At the DFT (r2SCAN) level, LaRhIrGe2 in P4/nmm shows an energy above the ground-state hull of 0.0 meV per atom, a cohesive energy (E_coh) of 5.77 eV atom⁻¹, a D(EF) of 0.57 per eV per atom, a band-structure Sommerfeld coefficient γ_band of 6.70 mJ/(mol K²), a ρ of 10.29 g/cc and a formation energy per atom including spin-orbit coupling of -0.918 eV atom⁻¹.
At the PBEsol+DMFT level, Ni3Cu in Pmm2 shows an electronic heat capacity coefficient of 67.44 mJ/(mol K²).
According to DFT-PBEsol, B2PN in R3m has a lowest zone-center optical phonon frequency (negative if imaginary) of 289.6 cm-1, a directionally averaged linear coefficient of thermal expansion (CTE) at 300 K of 4.594 10⁻⁶/K, a linear thermal expansivity normal to the c-axis at 300 K of 6.218 10⁻⁶/K, a linear thermal expansion coefficient parallel to the c axis at 300 K of 1.346 10⁻⁶/K, a mode-averaged Grüneisen parameter at T = 300 K of 1.219 and a molar heat capacity at constant pressure and 300 K of 52.68 J/(mol K).
At the DFT (r2SCAN) level, NiAu6Zn2 in C2/m shows an energy above the ground-state hull of 38 meV per atom, a cohesive energy (E_coh) of 3.22 eV atom⁻¹, a D(EF) of 0.30 per eV per atom, a band-structure Sommerfeld coefficient γ_band of 6.48 mJ/(mol K²), a ρ of 15.87 g/cc and a formation energy per atom including spin-orbit coupling of -0.105 eV atom⁻¹.
At the a learned potential, harmonic, on a structure that the potential relaxed and DFT didn't level, NiAl8Ge in Pmmm shows an edge ratio ν_high/ν_low of the lowest-lying vibrational band gap predicted by an ML potential (1 for a gapless spectrum) of 1, a zero-point energy from a machine-learned potential of 37.8 meV per atom and a MLIP vibrational entropy S_vib at 298 K of 288 J/(mol K).
According to DFT (r2SCAN), LaPdAuAl2 in P4/nmm has an energy above the ground-state hull of 42 meV per atom, a cohesive energy (E_coh) of 4.56 eV atom⁻¹, a D(EF) of 0.70 per eV per atom, a band-structure Sommerfeld coefficient γ_band of 8.20 mJ/(mol K²), a ρ of 8.10 g/cc and a formation energy per atom including spin-orbit coupling of -0.846 eV atom⁻¹.
According to PBEsol+DMFT, Fe2PtCo3Ir2 in Pmmm has an electronic heat capacity coefficient of 91.92 mJ/(mol K²).
At the DFT (r2SCAN) level, weberite-type Y3TaO7 in C2221 shows an isochoric heat capacity CV at T = 50 K of 34 J/(mol K), an isochoric heat capacity CV at T = 100 K of 94 J/(mol K), an isochoric heat capacity CV at T = 200 K of 176 J/(mol K), an isochoric heat capacity CV at T = 298 K of 216 J/(mol K), an isochoric heat capacity CV at T = 600 K of 256 J/(mol K) and an isochoric heat capacity CV at T = 1000 K of 267 J/(mol K).
According to PBEsol+DMFT, a Ta2VFe3(10-10) slab in P63/mmc (4.2 Å slab) has an electronic heat capacity coefficient of 30.186 mJ/(mol K²).
At the DFT (r2SCAN) level, Sr3Au4Si4 in Immm shows an energy above the ground-state hull of 21 meV per atom, a cohesive energy (E_coh) of 4.06 eV atom⁻¹, a D(EF) of 0.43 per eV per atom, a band-structure Sommerfeld coefficient γ_band of 11.0 mJ/(mol K²), a ρ of 7.89 g/cc and a formation energy per atom including spin-orbit coupling of -0.654 eV atom⁻¹.
At the DFT (r2SCAN) level, Sc5SeS4 in R-3m shows a phonon entropy at 50 K of 18 J/(mol K), a phonon entropy at 100 K of 77 J/(mol K), a phonon entropy at 200 K of 195 J/(mol K), a phonon entropy at 298 K of 281 J/(mol K), a phonon entropy at 600 K of 446 J/(mol K) and a phonon entropy at 1000 K of 572 J/(mol K).
At the r2SCAN+rVV10 level, Sc4Bi3As in Cmmm shows an energy above the ground-state hull of 41 meV per atom, a cohesive energy (E_coh) of 4.45 eV atom⁻¹, a D(EF) of 0.17 per eV per atom, a band-structure Sommerfeld coefficient γ_band of 3.12 mJ/(mol K²), a ρ of 7.30 g/cc and a formation energy per atom including spin-orbit coupling of -0.998 eV atom⁻¹.
At the DFT (r2SCAN) level, PrCo2As2 in I4/mmm shows an energy above the ground-state hull of 65 meV per atom, a D(EF) of 0.42 per eV per atom, a band-structure Sommerfeld coefficient γ_band of 4.95 mJ/(mol K²), a ρ of 8.08 g/cc and a net magnetisation without the 4f contribution of 1.91 μB per formula unit.
At the DFT (r2SCAN) level, CaLaZn4 in Imm2 shows an energy above the ground-state hull of 0.0 meV per atom, a cohesive energy (E_coh) of 2.34 eV atom⁻¹, a D(EF) of 0.76 per eV per atom, a band-structure Sommerfeld coefficient γ_band of 10.68 mJ/(mol K²) and a ρ of 5.65 g/cc.
According to PBEsol+DMFT, Nb6WSi in Pm-3 (with the lattice vectors of V6WSi) has an electronic heat capacity coefficient of 11.136 mJ/(mol K²).
At the PBEsol+DMFT level, L12 PtPd3 in Pm-3m shows an electronic heat capacity coefficient of 17.280 mJ/(mol K²).